Computed values

Q: What does r²SCAN with HSE06 band edges give for interstitial H in BaAgSeF (space group P4/nmm)?
A: The zero phonon line (hole capture at charge -1) is 1.31 eV, the relaxation energy (hole capture at charge -1) is 0.52 eV, the mean phonon energy (hole capture at charge -1) is 73 meV, the emission peak if radiative (hole capture at charge -1) is 0.79 eV and the emission width at 300 K (hole capture at charge -1) is 0.49 eV.

Task: estimate the r²SCAN with HSE06 band edges result for a silicon vacancy defect in X2 phase Y₂SiO₅ (growth conditions most conducive to defect formation).
Answer: formation energy with Fermi level at valence band top (charge +4) 1.77 eV, formation energy with Fermi level at valence band top (charge +3) 1.51 eV, formation energy with Fermi level at valence band top (charge +2) 2.03 eV, formation energy with Fermi level at valence band top (charge +1) 3.32 eV, formation energy with Fermi level at valence band top (charge 0) 5.58 eV and formation energy with Fermi level at valence band top (charge -1) 8.02 eV

Q: What does r²SCAN give for AgH3C5O3S (space group P-1)?
A: The energy above hull is 251 meV/atom, the cohesive energy is 4.93 eV/atom and the density is 2.90 g/cm³.

Q: What does r²SCAN give for AgAuSe (space group Cmcm)?
A: The volume is 23.8 Å³ per atom.

Q: What does r²SCAN give for Y₂Mn₃FeSi₄ (space group P4̄m2)?
A: The lattice constant a is 3.863 Å and the lattice constant c is 10.48 Å.

Task: estimate the r²SCAN+rVV10 result for RhV3S8 (space group C2).
Answer: states at the Fermi level 0.024 per eV per atom

Task: estimate the r²SCAN with HSE06 band edges result for Si vacancy in Ge3Si13 (space group P1) (site 1a at 0.5 0.56 0.81, in the growth that favours it most) (remark: further charges may be stable).
Answer: formation energy with Fermi level at valence band top (charge 0) 3.45 eV, formation energy with Fermi level at valence band top (charge -1) 4.15 eV, formation energy with Fermi level at valence band top (charge -2) 5.27 eV and formation energy with Fermi level at valence band top (charge -3) 7.01 eV

Task: estimate the r²SCAN result for the (101) AgCuHgGeS₄ surface (space group I4̄).
Answer: surface energy 0.38 J/m²

Task: estimate the Boltzmann equation in the hybrid HSE06 result for Ca₂Sc₂Pb₂O (space group I4/mmm) (remark: without scattering by electrons; metallic, and in good metals electrons carry most of the heat; the lattice part leaves out scattering by electrons, so may be too high).
Answer: ratio of the best direction's lattice thermal conductivity to the worst's at 300 K by the Boltzmann equation in HSE06 2.68, lattice thermal conductivity in its worst direction at 300 K by the Boltzmann equation in HSE06 1.88 W/(m K) and mean lattice thermal conductivity at 300 K by the Boltzmann equation in HSE06 3.97 W/(m K)

Q: What does r²SCAN give for CaAgAuIn (space group F4̄3m)?
A: The reflectance (450 nm) is 76 %, the reflectance (550 nm) is 83 %, the reflectance (633 nm) is 85 % and the reflectance (650 nm) is 85 %.

Q: What does r²SCAN + SOC give for Y₂CoRuGa (space group Imm2)?
A: The spin magnetisation is 0.18 T.

Q: What does r²SCAN+U give for YMnO₄ (space group I4₁/amd)?
A: The electron effective mass is 4.50 electron masses.

Task: estimate the r²SCAN result for Zr3Sn2 (space group P4/mbm).
Answer: calculated band gap with spin-orbit coupling 0.00 eV

Q: What does HSE give for Gd₄PtHg₂Ga (space group Pmmm)?
A: The magnetic moment is 3.65 μB per atom.

Q: What does r²SCAN give for K2P2O5F2 (space group C2/c)?
A: The energy above hull is 0.0 meV/atom, the cohesive energy is 4.81 eV/atom and the density is 2.49 g/cm³.

Q: What does HSE give for Mg₃Fe₄V₆O₂₄ (space group P1̄)?
A: The electronic permittivity is 4.16, the refractive index is 2.04, the birefringence is 0.075, the reflectance below the gap is 0.117 and the electronic polarisability is 56.5 Å³ per formula unit.

Q: What does r²SCAN give for Ga₂Hf₅N₃ (space group R3̄m)?
A: The mean Bader basin volume (Ga) is 21.8 Å³, the mean Bader basin volume (Hf) is 13.3 Å³ and the mean Bader basin volume (N) is 11.9 Å³.

Q: What does r²SCAN give for ScCuAlIn (space group Pmmm)?
A: The lattice constant a is 4.154 Å, the lattice constant b is 4.181 Å, the lattice constant c is 4.099 Å, the density is 5.838 g/cm³, the mean distance to the nearest neighbour is 2.918 Å and the mean distance from In to its 12 nearest neighbours is 2.931 Å.

Q: What does r²SCAN+rVV10 give for InGa₂Sb₃ (space group Cc) (T = 300 K)?
A: The lattice thermal conductivity within one 100 nm grain (a) is 5.0 W/(m K), the lattice thermal conductivity within one 100 nm grain (b) is 4.3 W/(m K) and the lattice thermal conductivity within one 100 nm grain (c) is 4.8 W/(m K).

Task: estimate the r²SCAN+rVV10 result for Fe₂B(101) deposited on BaNb₇O₉(001).
Answer: work of separation 1.68 J/m², shortest distance across 1.95 Å and contact potential 1.21 eV

Task: estimate the r²SCAN+U result for Li₄MnSbO₆ (space group C2).
Answer: sizes of spin moments (with spin-orbit coupling, Mn) 3.34 μB

Q: What does HSE give for Mg₂AgAlS₄ (space group I4̄2m)?
A: The calculated smallest direct gap is 3.733 eV and the hole mass (harmonic mean over directions) is 1.648 m_e.

Q: What does r²SCAN give for NbZnAl₂ (space group I4̄m2)?
A: The quadrupole coupling size (Zn) is 10.7 MHz and the highest NQR line (Zn) is 3.21 MHz.

Task: estimate the r²SCAN result for ScTiNiSi₂ (space group C2/m).
Answer: formation energy -0.84 eV per atom